Cu2HgGeTe3S in Cm, No. 8 | HSE06 | unit cell volume: 423.4 Å³ | number of formula units Z: 2